First-principles data

crystal  functional  valence offset (film less substrate) [eV]  conduction offset (film less substrate) [eV]
tetragonal HgCdTe2(112) [zincblende (110)] on orthorhombic GeS(001)  r²SCAN+rVV10 with HSE06 band edges  -0.09  -1.34